{"compound": "LaTlO3", "space_group": "P63/mmc", "system": "on the lattice of LaInO3", "method": "r2SCAN", "mean distance to the nearest neighbour [Å]": 2.204, "mean distance from the Tl site to its 5 nearest neighbours [Å]": 2.181}
{"compound": "In3GaAs3P", "space_group": "P4/mmm", "system": "+2.4% biaxial strain in the (001) plane, other dimensions held", "method": "r2SCAN", "mean distance to the nearest neighbour [Å]": 2.724, "shortest distance from As to its first shell of neighbours [Å]": 2.641, "longest distance from As to its first shell of neighbours [Å]": 2.906}
{"compound": "FePd3", "space_group": "Pmmn", "system": "moments aligned ↑↑↓↓", "method": "PBEsol", "mean distance to the nearest neighbour [Å]": 2.685}
{"compound": "LaYCuGe", "space_group": "Amm2", "method": "PBEsol", "remark": "doubtful", "mean distance to the nearest neighbour [Å]": 2.791, "mean distance from the Cu site to its 3 nearest neighbours [Å]": 2.712}
{"compound": "BaPdZn2Si", "space_group": "I4mm", "system": "[110], [001] shear strain component = +4.5%", "method": "r2SCAN", "mean distance to the nearest neighbour [Å]": 2.672, "shortest distance from Zn to its first shell of neighbours [Å]": 2.535, "longest distance from Zn to its first shell of neighbours [Å]": 2.688}
{"compound": "Mg2Cd6S5Se3", "space_group": "P3m1", "system": "constrained to the Mg2Zn6S5Se3 lattice", "method": "r2SCAN", "mean distance to the nearest neighbour [Å]": 2.383, "mean distance from the Cd site to its 4 nearest neighbours [Å]": 2.434}
{"compound": "TaNb2Mo3", "space_group": "P4/mmm", "system": "(110) surface, 6.8 Å film", "method": "r2SCAN", "mean distance to the nearest neighbour [Å]": 2.747, "distance between the film's outermost nuclei [Å]": 4.487, "shortest distance between two atoms [Å]": 2.737}
{"compound": "BeZnSe2 (010)", "space_group": "Pmc21", "system": "slab thickness = 13.2 Å", "method": "HSE06", "mean distance to the nearest neighbour [Å]": 2.288, "distance between the film's outermost nuclei [Å]": 11.24, "shortest distance between two atoms [Å]": 2.252}
{"compound": "Mg2Al2S3Te2", "space_group": "P-3m1", "system": "-2.4% biaxial strain in the (0001) plane, other dimensions held", "method": "HSE06+D3", "mean distance to the nearest neighbour [Å]": 2.398, "shortest distance from Al to its first shell of neighbours [Å]": 2.157, "longest distance from Al to its first shell of neighbours [Å]": 2.157}
{"compound": "Pd2Te2SeS", "space_group": "P3m1", "system": "two-dimensional (2D) nanosheet, 3 ML", "method": "r2SCAN+D3(BJ)", "mean distance to the nearest neighbour [Å]": 2.572, "height between the outermost atoms [Å]": 27.26, "mean spacing of the layers [Å]": 9.824}
{"compound": "YCrF6", "space_group": "R-3", "system": "on the lattice of BiCrF6", "method": "r2SCAN", "mean distance to the nearest neighbour [Å]": 1.943, "mean distance from the Y site to its 6 nearest neighbours [Å]": 2.182}
{"compound": "LaNaO2", "space_group": "R-3m", "system": "constrained to the LaCuO2 lattice", "method": "HSE06", "mean distance to the nearest neighbour [Å]": 2.062, "mean distance from the Na site to its 2 nearest neighbours [Å]": 1.954}
{"compound": "AuAgZn2In2", "space_group": "P3m1", "system": "constrained to the AuAgCu2In2 lattice", "method": "r2SCAN", "mean distance to the nearest neighbour [Å]": 2.688, "mean distance from the Zn site to its first shell of neighbours [Å]": 2.949}
{"compound": "Ba4Ca2SnGeTe8", "space_group": "C2/m", "system": "[001], [010] shear strain component = +4.5%", "method": "r2SCAN", "mean distance to the nearest neighbour [Å]": 3.211, "shortest distance from Ca to its first shell of neighbours [Å]": 3.151, "longest distance from Ca to its first shell of neighbours [Å]": 3.321}
{"compound": "Nb5Te4", "space_group": "I4/m", "system": "[001], [100] shear strain component = +1.12%", "method": "r2SCAN", "mean distance to the nearest neighbour [Å]": 2.806, "shortest distance from Te to its first shell of neighbours [Å]": 2.789, "longest distance from Te to its first shell of neighbours [Å]": 3.019}
{"compound": "BaPtGe", "space_group": "P213", "system": "(001) surface, 6.7 Å film", "method": "r2SCAN", "mean distance to the nearest neighbour [Å]": 2.614, "distance between the film's outermost nuclei [Å]": 5.333, "shortest distance between two atoms [Å]": 2.383}
{"compound": "Sr2HfBiO6", "space_group": "R3", "system": "constrained to the Ca2HfBiO6 lattice", "method": "PBEsol", "mean distance to the nearest neighbour [Å]": 2.123, "mean distance from the Sr site to its 6 nearest neighbours [Å]": 2.548}
{"compound": "CsKSnF6", "space_group": "P312", "system": "on the lattice of CsTlSnF6", "method": "HSE06", "mean distance to the nearest neighbour [Å]": 2.195, "mean distance from the K site to its 6 nearest neighbours [Å]": 2.733}
{"compound": "Ti2C", "space_group": "P42/mnm", "system": "constrained to the Zr2C lattice", "method": "r2SCAN", "mean distance to the nearest neighbour [Å]": 2.266, "mean distance from the Ti site to its 3 nearest neighbours [Å]": 2.310}
{"compound": "CsPdBr3", "space_group": "C2/m", "system": "+4.5% biaxial (100) strain at constant perpendicular cell length", "method": "r2SCAN", "mean distance to the nearest neighbour [Å]": 2.694, "shortest distance from Br to its first shell of neighbours [Å]": 2.437, "longest distance from Br to its first shell of neighbours [Å]": 2.469}
{"compound": "NbAuIn2", "space_group": "P4/mmm", "system": "constrained to the NbCuIn2 lattice", "method": "r2SCAN", "mean distance to the nearest neighbour [Å]": 2.916, "mean distance from the Au site to its 12 nearest neighbours [Å]": 2.943}
{"compound": "CrAuSe4", "space_group": "P2/m", "system": "magnetic ordering: 120° spiral", "method": "PBEsol", "mean distance to the nearest neighbour [Å]": 2.479}
{"compound": "Sn3SeTe2", "space_group": "Pmmn", "system": "on the lattice of Ge3SeTe2", "method": "PBEsol", "mean distance to the nearest neighbour [Å]": 2.863, "mean distance from the Sn site to its 6 nearest neighbours [Å]": 2.910}
{"compound": "Sr2LuBiO6 (010)", "space_group": "P21/c", "system": "slab thickness = 8.9 Å", "method": "HSE06", "mean distance to the nearest neighbour [Å]": 2.128, "distance between the film's outermost nuclei [Å]": 7.876, "shortest distance between two atoms [Å]": 1.985}